First-principles data

Task: estimate the r²SCAN+U result for BaLaCrTiO6 [F-43m].
Answer: main component Vzz of the EFG tensor at Ba -0.016 ×10²¹ V/m², ηQ(Ba) 0.00, Ba NQCC (absolute value) 0.093 MHz, highest pure quadrupole resonance frequency of barium 0.046 MHz, main component Vzz of the EFG tensor at La -0.015 ×10²¹ V/m² and ηQ(La) 0.00

Q: What does r²SCAN+rVV10 give for C₁₆H₁₃BrN₂O₄S [P1̄]?
A: The main component Vzz of the EFG tensor at S is 16.4 ×10²¹ V/m², the ηQ(S) is 0.56, the S NQCC (absolute value) is 27.5 MHz, the highest pure quadrupole resonance frequency of sulfur is 14.5 MHz, the main component Vzz of the EFG tensor at Br is 74.0 ×10²¹ V/m² and the ηQ(Br) is 0.12.

Q: What does r²SCAN+rVV10 give for C₁₃H₈N₂OTe [C2]?
A: The main component Vzz of the EFG tensor at O is -17.9 ×10²¹ V/m², the ηQ(O) is 0.24, the O NQCC (absolute value) is 11.1 MHz, the highest pure quadrupole resonance frequency of oxygen is 3.28 MHz, the main component Vzz of the EFG tensor at Te is 67.3 ×10²¹ V/m² and the ηQ(Te) is 0.71.

Q: What does r²SCAN+U give for CdO₁₂Pu₃Rb₄ [Im3̄m]?
A: The main component Vzz of the EFG tensor at Rb is 1.86 ×10²¹ V/m², the ηQ(Rb) is 0.18, the Rb NQCC (absolute value) is 5.99 MHz, the highest pure quadrupole resonance frequency of rubidium is 3.01 MHz, the main component Vzz of the EFG tensor at Cd is 0.31 ×10²¹ V/m² and the ηQ(Cd) is 0.73.

Task: estimate the r²SCAN result for As₂TiV [P3̄m1].
Answer: main component Vzz of the EFG tensor at Ti -4.41 ×10²¹ V/m², ηQ(Ti) 0.02, Ti NQCC (absolute value) 26.4 MHz, highest pure quadrupole resonance frequency of titanium 5.65 MHz, main component Vzz of the EFG tensor at V -2.04 ×10²¹ V/m² and ηQ(V) 0.02

Task: estimate the r²SCAN result for F₆NaPbY [P4₂nm].
Answer: main component Vzz of the EFG tensor at Y -5.86 ×10²¹ V/m² and ηQ(Y) 0.80

Q: What does r²SCAN give for HfRuTi₂ [P4/mmm]?
A: The main component Vzz of the EFG tensor at Hf is 1.30 ×10²¹ V/m², the ηQ(Hf) is 0.00, the Hf NQCC (absolute value) is 106 MHz, the highest pure quadrupole resonance frequency of hafnium is 22.7 MHz, the main component Vzz of the EFG tensor at Ti is 0.63 ×10²¹ V/m² and the ηQ(Ti) is 0.00.

Task: estimate the r²SCAN+rVV10 result for F₇H₈N₂Pa [P2₁/c].
Answer: main component Vzz of the EFG tensor at Pa 47.4 ×10²¹ V/m² and ηQ(Pa) 0.17